## Y<sub>3</sub>Au<sub>7</sub>Si<sub>4</sub> (space group #12), (2 0 -1) slab
r2SCAN results
E<sub>ad</sub> of O using r²SCAN: -2.058 eV
adsorption energy of OOH calculated with the r²SCAN functional: 1.04 eV
r²SCAN adsorption energy difference ΔE_O − ΔE_OOH: -3.09 eV